Calculated properties

With PET-MAD-S 1.6 (machine-learned potential), we obtain for HfWO5 [Pm] a volume of the conventional unit cell of 179.3 Å³ and a number of atoms in the cell of 14.
Calculations on LaAg₂GaS₄ [No. 82] with MACE-MPA-0 (machine-learned potential) yield a volume of the conventional unit cell of 410.0 Å³ and a number of formula units Z of 2.
Calculations on La₂SnO₅ [No. 14] with DFT-r2SCAN yield a volume of the conventional unit cell (Z = 4) of 496.0 Å³.
Calculations on BaPd4SnP2 [P4/mmm] with DFT-r2SCAN yield a volume of the conventional unit cell of 163.9 Å³ and a number of atoms in the cell of 8.
With r2SCAN+D4, we obtain for orthorhombic silicon phosphide a volume of the conventional unit cell (Z = 24) of 997.0 Å³.
With DFT-PBEsol, we obtain for WZ indium phosphide a volume of the conventional unit cell of 101.1 Å³ and a number of atoms in the cell of 4.
Calculations on Ba₃BeS₄ [No. 217] with DFT-PBE yield a volume of the conventional unit cell (16 atoms) of 419.4 Å³.
Calculations on Ra₂HfSi₂O₈ [No. 100] with DFT-r2SCAN yield a volume of the conventional unit cell of 410.8 Å³ and a number of formula units Z of 2.
Calculations on Rb2Cu2SSe [Amm2] with DFT-r2SCAN yield a volume of the conventional unit cell of 378.2 Å³, a number of formula units Z of 2 and a volume per atom of 31.52 Å³.
With DFT-r2SCAN, we obtain for NaSc₂Nb₄Co [No. 129] a volume of the conventional unit cell (16 atoms) of 325.8 Å³ and a volume per atom of 20.36 Å³.
Calculations on LuBiV₂O₈ [No. 119] with DFT-r2SCAN yield a volume of the conventional unit cell (Z = 2) of 324.5 Å³.
With r2SCAN+rVV10, we obtain for Sr₂Pb₄O₄BrCl₃ [No. 1] a volume of the conventional unit cell of 339.6 Å³ and a number of atoms in the cell of 14.
Calculations on Heusler VFe₂Ga with DFT-PBEsol yield a volume of the conventional unit cell (16 atoms) of 179.8 Å³.
With DFT-r2SCAN, we obtain for SrIrBe [Imma] a volume of the conventional unit cell of 212.5 Å³, a number of formula units Z of 4 and a volume per atom of 17.71 Å³.
With MS-PBEl, we obtain for TiNb3B4 [Cm] a volume of the conventional unit cell of 179.1 Å³, a number of formula units Z of 2 and a volume per atom of 11.20 Å³.
With DFT-PBE, we obtain for Nd₃Co₁₁B₄ [No. 191] a volume of the conventional unit cell (18 atoms) of 221.4 Å³ and a volume per atom of 12.30 Å³.
With EAM (force field), we obtain for face-centered cubic zirconium a volume of the conventional unit cell of 93.07 Å³ and a number of atoms in the cell of 4.
With r2SCAN+rVV10, we obtain for Ca3N2 [R-3c] a volume of the conventional unit cell (hexagonal axes) of 538.2 Å³ and a number of formula units Z of 6.
Calculations on KB₂₁H₁₈ [No. 176] with DFT-r2SCAN yield a volume of the conventional unit cell (80 atoms) of 769.6 Å³.
With DFT-PBEsol, we obtain for PtPd₃Fe₄ [No. 139] a volume of the conventional unit cell (16 atoms) of 211.6 Å³.
With DFT-r2SCAN, we obtain for orthorhombic distrontium silicide [No. 62] a volume of the conventional unit cell of 401.1 Å³ and a number of formula units Z of 4.
Calculations on Cu4Pd2AuSn [Amm2] with DFT-r2SCAN yield a volume of the conventional unit cell of 228.3 Å³ and a number of formula units Z of 2.
Calculations on AuAg₄ [No. 68] with MACE-MPA-0 (machine-learned potential) yield a volume of the conventional unit cell (Z = 4) of 407.3 Å³.
Calculations on BaAg [Pnma] with PET-OMAD-S (machine-learned potential) yield a volume of the conventional unit cell of 271.5 Å³ and a number of formula units Z of 4.